Calculations on PtI3Cl (space group P-1) with r2SCAN+rVV10 yield a crystallographic density D<sub>x</sub> of 6.16 g cm⁻³, a ΔE vs. competing phases of 24 meV per atom and a cohesion energy of 2.64 eV atom⁻¹.

With LDA, we obtain for B<sub>6</sub>N<sub>5</sub>As (space group R32, rhombohedral) (at 4.5 GPa) a m<sub>h</sub>* (harmonic average over directions) of 0.488 m_e.

With PBEsol, we obtain for ordered Hf<sub>0.5</sub>Zr<sub>0.5</sub>N (space group P-6m2, hexagonal) a K<sub>0</sub> of 272 GPa.

Calculations on Al<sub>2</sub>GaNb (space group I4/mmm, tetragonal) with r2SCAN yield a computed energy band gap of 0.00 eV.

With r2SCAN+U, we obtain for MnB<sub>2</sub>O<sub>4</sub> (space group C2, monoclinic) a maximum magnetic moment on an individual atom of 4.25 Bohr magnetons, a saturation magnetization of 0.00 T and an energy gain of the FM state over the most stable alternative spin configuration of -7.6 meV per magnetic atom.

With vdW-DF3-opt2, we obtain for AuAgRb (space group P4/nmm, tetragonal) a computed energy band gap of 0.00 eV.

Calculations on MoScGe (space group P4/nmm, tetragonal) with r2SCAN yield a formation energy of -0.56 eV atom⁻¹.

With r2SCAN, we obtain for TcSb (space group Pnma, orthorhombic) a crystallographic density D<sub>x</sub> of 9.91 g cm⁻³, a cohesion energy of 4.33 eV atom⁻¹ and a density of states at the Fermi level of 0.86 per eV per atom.

Calculations on NaClO3 (space group P213) with r2SCAN yield a net magnetic moment μ of 0.00 μ_B/atom.

With HSE06, we obtain for RbPbF<sub>3</sub> (rubidium lead trifluoride) (space group R3m, rhombohedral) a computed minimum direct band gap of 4.93 eV.

With r2SCAN, we obtain for BeYB (space group P-6m2, hexagonal) a formation energy of -0.25 eV atom⁻¹.

With PBEsol, we obtain for CsHSO4 (caesium hydrogen sulfate) (space group #1) a crystallographic density D<sub>x</sub> of 3.36 g cm⁻³. Experiment gives CsHSO4 (P21/c) a density of 3.352 g/cm³ (289 K).

With the RPA on the volume (on PBEsol's orbitals), we obtain for Ba2ThF8 (space group I4/mmm, #139) a RPA equilibrium volume of 20.52 Å3/atom.

With PET-MAD-S 1.6 (machine-learned potential), we obtain for zincite (zinc monoxide) (-2.25% biaxial strain in the (0001) plane, other dimensions held) a strain energy E<sub>s</sub> of 12.96 meV per atom and an average of the two in-plane principal stresses (tension taken as positive) of -8.135 GPa.

Calculations on WFeBa<sub>2</sub>O<sub>6</sub> (space group I4/mmm, tetragonal) with r2SCAN+U yield a formation energy of -2.66 eV atom⁻¹.

With PBEsol, we obtain for Na<sub>3</sub>SbSeS<sub>3</sub> (space group R3m, rhombohedral) an electronic part of the relative permittivity (ε<sub>el</sub>) of 5.36, a min. optical phonon freq. (Γ point) of 58 cm⁻¹, a maximum zone-center phonon frequency with LO-TO splitting of 384 cm⁻¹ and a frequency of Na vibrating in phase with its periodic images of 129 cm⁻¹.

Calculations on ordered BiBr<sub>0.5</sub>Cl<sub>2.5</sub> (space group Cm, monoclinic) with PBE yield a net magnetic moment μ of 0.00 μ_B/atom.

With r2SCAN, for the best-conducting or the mean polarisation, we obtain for beta-LiAl (space group Fd-3m) (remark: above a zero of ε1 at 0.52 eV that is too damped to count) an energy of the lowest-lying plasmon mode for the most conducting or the mean polarization of 13.58 eV.

With RPBE, we obtain for AlInMgO<sub>4</sub> (space group R3m, rhombohedral) an average volume per atom of 11.9 Å3/atom.

With PET-OMAD-S (machine-learned potential), we obtain for Al2PSb (space group P-4m2) an average volume per atom of 24.4 Å3/atom.

With HSE06, we obtain for KBeNbO4 (space group P63, #173) a computed minimum direct band gap of 6.15 eV.

With r2SCAN, we obtain for NaSCN (sodium sulfocyanate) (space group Pmn2<sub>1</sub>, orthorhombic) a d<sub>h</sub> of 2.4 pC/N, a lowest principal piezoelectric d coefficient (E ∥ polar axis) of -1.1 pC/N, a largest shear component of the piezoelectric tensor d<sub>ij</sub> of 13.3 pC/N and a maximum thickness-shear electromechanical coupling coefficient k² of 5.1 %.

Calculations on Ti<sub>2</sub>CuAg (space group P3m1, trigonal) with PBEsol yield a D(E) averaged from about 0.2 eV below to about 0.2 eV above E<sub>F</sub> of 0.869 states/eV per atom, an avg. Fermi velocity v<sub>F</sub> of 2.038 10⁵ m/s, a Drude ħω_p (rms average over x, y and z) of 2.431 eV, an in-plane Drude plasma frequency of 2.480 eV, an intraband plasma energy for polarisation parallel to the c axis of 2.329 eV and a ρ<sub>0λ</sub> averaged over transport directions of 19.23 10⁻¹⁶ Ω m².

Calculations on Sr2ZnAs2 (space group I4/mmm) with PBEsol yield a lowest ω<sub>opt</sub>(Γ) (< 0 if imaginary) of 34.08 cm⁻¹.

Calculations on B<sub>2</sub>NP (space group P-4m2, tetragonal) (+4.5% uniaxial strain along [001], other dimensions held) with r2SCAN yield a strain energy E<sub>s</sub> of 27.16 meV per atom and an applied uniaxial stress (σ > 0 for tension) of 22.18 GPa.

With r2SCAN, we obtain for RhZr2Se6 (space group P-31m) a formation energy of -1.12 eV atom⁻¹.

Calculations on In<sub>4</sub>Ir<sub>4</sub>Sc (space group I-4m2, tetragonal) with r2SCAN yield a net magnetic moment μ of 0.00 μ_B/atom.

With r2SCAN+U+rVV10, we obtain for CrCoI<sub>4</sub> (space group Pc, monoclinic) (remark: the magnetic order is undecided) a net magnetic moment μ of 0.17 μ_B/atom.

Calculations on orthorhombic barium dibromide (space group Pnma, orthorhombic) with PBEsol (remark: without LO-TO splitting) yield a highest phonon wavenumber at q = 0 (without LO–TO splitting) of 133 cm⁻¹.

With HSE06, we obtain for Mo<sub>3</sub>HSI<sub>3</sub> (space group C2/m, monoclinic) a computed minimum direct band gap of 2.22 eV.

With HSE06, we obtain for AlHg<sub>2</sub>CsS<sub>4</sub> (space group C222<sub>1</sub>, orthorhombic) a computed minimum direct band gap of 2.28 eV.

With PBEsol, we obtain for Cu<sub>2</sub>O (red copper oxide) (space group Pn-3m, cubic) (remark: doubtful) an average high-frequency dielectric constant of 9.678, an orientation-averaged phonon thermal conductivity at 300 K of 2.655 W/m·K, a mean phonon thermal conductivity κ<sub>ph</sub> at 300 K, excluding phonon-isotope scattering of 2.682 W/m·K and a n<sub>avg</sub> (long-wavelength limit, mean over directions) of 3.111. In the lab, it shows an electronic permittivity of 6.25, a thermal conductivity of 5.6 W/(m K) (single crystal, 300 K) and a refractive index of 2.849 (cuprite, 298 K, red light).